1. CuGaGeTe4 (I-4, no. 82), (100) surface, terminated by 2 Te over CuGaGe, from the bulk band edges: r²SCAN+rVV10 surface ionization energy 4.6 eV
2. HfZr2TiS8 (Pm, no. 6), 2D form, 1 layer thick: r²SCAN+D3(BJ) surface ionization energy 6.6 eV